Task: estimate the r2SCAN+rVV10 result for K₂Cu₂PdBr₆ in C2/m.
Answer: hole mass 10° off the a-axis 2.4 m0, hole effective mass along the b axis 2.8 m0 and hole eff. mass (10° from ab-plane normal) 12 m0

Task: estimate the HSE06 hybrid DFT result for Zn on Se's site in Mg4ZnSe5 in R3m (site 3a at 0 0 0.95) (remark: further charges may be stable).
Answer: transition level (2+/0) above Ev 2.14 eV and transition level (2+/0) below Ec 0.91 eV

Q: What does r2SCAN+rVV10 give for CsAtBr₄ in C2/c?
A: The me* (DOS) is 6.0 m0, the CB effective density of states at room temperature is 3.7e+20 cm⁻³, the energy difference between the first and second conduction bands is 0.02 eV, the effective mass (holes) is 3.3 m0, the DOS effective mass m*_DOS (holes) is 8.5 m0 and the VB effective density of states at room temperature is 6.2e+20 cm⁻³.

Q: What does r2SCAN+rVV10 give for TlPtUSe₃ in Cmcm?
A: The nearest-neighbour Pt–Se distance is 2.50 Å, the nearest-neighbour U–Se distance is 2.82 Å and the nearest-neighbour Tl–Se distance is 3.25 Å.

Q: What does r2SCAN+rVV10 give for the (20-3) surface of Cd3In4Se9 in C2?
A: The surface energy σ is 0.59 J/m².

Q: What does HSE06 hybrid DFT give for PbTbCuSe₃ in Pnma (remark: 4f levels left out)?
A: The calculated band gap is 2.11 eV.

Task: estimate the r2SCAN meta-GGA result for BaSrGaGe in Amm2.
Answer: calculated band gap 0.00 eV

Q: What does r2SCAN+rVV10 give for C₁₆H₁₈N₄O₂ in P1̄?
A: The electron effective mass is 4.80 m0.

Q: What does r2SCAN and r2SCAN+rVV10 give for Ba5P4 in Cmce?
A: The highest infrared-active longitudinal optical mode frequency is 250 cm-1.

Q: What does r2SCAN meta-GGA give for K₃Ti(O₂)₂F₃ in Cmcm?
A: The EFG Vzz (Ti) is 6.75 ×10²¹ V/m², the η of the EFG at Ti is 0.15, the unsigned quadrupole coupling constant (QCC) of Ti is 40.3 MHz and the max. NQR freq. (Ti) is 8.62 MHz.

Task: estimate the r2SCAN meta-GGA result for KAg(NO3)2 in P21/c.
Answer: second-order elastic constant C44 10.8 GPa, second-order elastic constant C55 10.1 GPa, second-order elastic constant C66 13.5 GPa, second-order elastic constant C15 5.9 GPa, second-order elastic constant C25 3.9 GPa and second-order elastic constant C35 4.4 GPa

Q: What does r2SCAN+rVV10 with HSE06 band edges give for interstitial antimony in chalcopyrite-type zinc tin antimonide (remark: further charges may be stable)?
A: The number of unpaired spins in charge state 0 is 1 and the number of unpaired spins in charge state -1 is 0.00.